First-principles data

Task: estimate the r²SCAN+rVV10 result for Bi3InSe6 [#160].
Answer: gap slope with pressure -126 meV/GPa, calculated gap slope with log volume 3.86 eV, calculated least direct gap slope with log volume 3.86 eV and hydrostatic bulk modulus 30.6 GPa

Task: estimate the r²SCAN result for CaMg2Al2N4 [#8] (remark: signs depend on the cell's orientation).
Answer: Pockels coefficient (r33) -3.16 pm/V, Pockels coefficient (r51) -1.76 pm/V, Pockels coefficient (r42) 1.72 pm/V, Pockels coefficient (r13) -1.17 pm/V, Pockels coefficient (r23) 0.88 pm/V and Pockels coefficient (r11) 0.71 pm/V

Task: estimate the r²SCAN+rVV10 result for Pb(NH3)2Cl2 [#12].
Answer: electron effective mass 0.75 m_e

Task: estimate the HSE06 result for a pair made of Ta at the Hf position and Sn at the Hf position in baddeleyite-type HfO2.
Answer: net spin moment (charge +1) 0 μB and net spin moment (charge -1) 0 μB

Task: estimate the MACE-MPA-0 (machine-learned potential) result for SrCuAgSiSSe3 [#1].
Answer: shear modulus (Hill average) 17.27 GPa, Young's modulus (Hill average) 45.25 GPa, Poisson's ratio (Hill average) 0.310, longitudinal speed of sound in a polycrystal 3.555 km/s, transverse speed of sound in a polycrystal 1.867 km/s and elastic Debye temperature 217.7 K

Task: estimate the r²SCAN result for CaPd15Bi4 [P4/mmm].
Answer: mean Bader charge (Ca) 1.33 e, mean Bader charge (Pd) -0.27 e and mean Bader charge (Bi) 0.68 e

Q: What does r²SCAN+rVV10 give for Ca2Mo2NO5 [#123] (fixed Sr2Mo2NO5 cell)?
A: The density of states within about 0.2 eV of the Fermi level is 0.243 states/eV per atom.

Q: What does r²SCAN+rVV10 give for MoVPt2Se8 [#3] (remark: doubtful)?
A: The volume is 21.5 Å³/atom.

Q: What does r²SCAN+rVV10 give for Ba4InO2 [#46]?
A: The states at the Fermi level per eV per atom of its element (Ba 5d) is 0.17, the states at the Fermi level per eV per atom of its element (In 5s) is 0.011, the states at the Fermi level per eV per atom of its element (In 5p) is 0.83 and the states at the Fermi level per eV per atom of its element (O 2p) is 0.022.

Task: estimate the LDA result for ordered Hf0.5Ti1.5Sn [#187].
Answer: density of states within about 0.4 eV of the Fermi level 0.945 states/eV per atom

Q: What does r²SCAN give for a neutral O interstitial in VNbO4 [#51] (24-atom simulation cell)?
A: The largest shift of a host atom is 0.500 Å.

Q: What does r²SCAN give for Ca2LuNbO6 [#14]?
A: The electronic permittivity is 4.37, the ionic permittivity is 30.1, the refractive index is 2.09, the birefringence is 0.027, the reflectance below the gap is 0.124 and the electronic polarisability is 16.1 Å³ per formula unit.

Task: estimate the r²SCAN+rVV10 result for Fd-3m MgCu2(100) on P-43m Cu3TaSe4(100) (remark: this method failed a lab check: work of separation).
Answer: work of separation 1.16 J/m²

Q: What does r²SCAN give for Ag5Au6Al [#65]?
A: The bulk modulus is 129 GPa.

Task: estimate the r²SCAN result for TaNb2Ge2 [P4/mbm] (remark: metallic, and in good metals electrons carry most of the heat).
Answer: bulk over shear modulus 2.03, longitudinal sound speed 5.59 km/s, transverse sound speed 3.05 km/s, mean sound speed 3.40 km/s, Debye temperature 396 K and minimum lattice thermal conductivity 1.0 W/(m K)

Q: What does r²SCAN give for BaSr2Y2Cu2PtO10 [#8]?
A: The effective density of valence states at 300 K is 2.4e+20 per cm³, the distance to the next valence band of its spin is 0.24 eV and the distance to the valence top of the other spin is 0.04 eV.